Computed values

r²SCAN gives Zr4NiPd in Cmmm a formation energy relative to the convex hull of 52 meV/atom, an atomisation energy per atom of 5.60 eV/atom, a D(E_F) of 0.69 per eV per atom, a Sommerfeld constant without mass enhancement of 9.78 mJ/(mol K²) and a volumetric mass density of 7.59 g/cc. r²SCAN predicts that LaYPtAu in Amm2, no. 38 has a formation energy relative to the convex hull of 37 meV/atom, an atomisation energy per atom of 5.38 eV/atom, a D(E_F) of 0.65 per eV per atom, a Sommerfeld constant without mass enhancement of 6.16 mJ/(mol K²), a volumetric mass density of 10.41 g/cc and a formation energy per atom including spin-orbit coupling of -1.091 eV/atom. r²SCAN predicts that BaMgZnGe2 in I-4m2 has a formation energy relative to the convex hull of 7 meV/atom, an atomisation energy per atom of 3.09 eV/atom, a D(E_F) of 0.16 per eV per atom, a Sommerfeld constant without mass enhancement of 1.95 mJ/(mol K²) and a volumetric mass density of 5.36 g/cc. r²SCAN gives Sc2Zn3Al3 in Pmmm a formation energy relative to the convex hull of 27 meV/atom, an atomisation energy per atom of 3.30 eV/atom, a D(E_F) of 0.42 per eV per atom, a Sommerfeld constant without mass enhancement of 7.92 mJ/(mol K²) and a volumetric mass density of 4.57 g/cc. r²SCAN predicts that VCo5Ir6 in Immm, no. 71 has a formation energy relative to the convex hull of 99 meV/atom, an atomisation energy per atom of 6.01 eV/atom, a D(E_F) of 0.76 per eV per atom, a Sommerfeld constant without mass enhancement of 21.5 mJ/(mol K²), a volumetric mass density of 16.2 g/cc and a formation energy per atom including spin-orbit coupling of -0.092 eV/atom. r²SCAN predicts that Y2Al3Sn in Pmm2 has a formation energy relative to the convex hull of 79 meV/atom, an atomisation energy per atom of 4.23 eV/atom, a D(E_F) of 0.39 per eV per atom, a Sommerfeld constant without mass enhancement of 5.52 mJ/(mol K²), a volumetric mass density of 4.55 g/cc and a formation energy per atom including spin-orbit coupling of -0.518 eV/atom. r²SCAN gives CaAl7 in Fm-3m, no. 225 a formation energy relative to the convex hull of 147 meV/atom, an atomisation energy per atom of 3.39 eV/atom, a D(E_F) of 0.34 per eV per atom, a Sommerfeld constant without mass enhancement of 6.32 mJ/(mol K²) and a volumetric mass density of 2.66 g/cc. r2SCAN+rVV10 gives KTlTe5 in Cm a formation energy relative to the convex hull of 6 meV/atom, an atomisation energy per atom of 2.64 eV/atom, a D(E_F) of 0.016 per eV per atom, a Sommerfeld constant without mass enhancement of 0.28 mJ/(mol K²), a volumetric mass density of 5.84 g/cc and a formation energy per atom including spin-orbit coupling of -0.361 eV/atom. r²SCAN predicts that Y3MgCo8 in R3m, no. 160 has a formation energy relative to the convex hull of 50 meV/atom, an atomisation energy per atom of 4.40 eV/atom, a D(E_F) of 0.89 per eV per atom, a Sommerfeld constant without mass enhancement of 25.1 mJ/(mol K²) and a volumetric mass density of 7.03 g/cc. r²SCAN gives BaY(BO3)2 in R-3, no. 148 a formation energy relative to the convex hull of 107 meV/atom, an atomisation energy per atom of 6.49 eV/atom, a D(E_F) of 0.56 per eV per atom, a Sommerfeld constant without mass enhancement of 13.2 mJ/(mol K²) and a volumetric mass density of 3.98 g/cc. r²SCAN predicts that LaRu2Sn2B in P4/mmm, no. 123 has a formation energy relative to the convex hull of 54 meV/atom, an atomisation energy per atom of 5.35 eV/atom, a D(E_F) of 0.37 per eV per atom, a Sommerfeld constant without mass enhancement of 5.22 mJ/(mol K²), a volumetric mass density of 8.69 g/cc and a formation energy per atom including spin-orbit coupling of -0.479 eV/atom. r²SCAN gives Hf4C2As in Cmcm a formation energy relative to the convex hull of 48 meV/atom, an atomisation energy per atom of 7.22 eV/atom, a D(E_F) of 0.25 per eV per atom, a Sommerfeld constant without mass enhancement of 4.13 mJ/(mol K²), a volumetric mass density of 12.41 g/cc and a formation energy per atom including spin-orbit coupling of -1.006 eV/atom.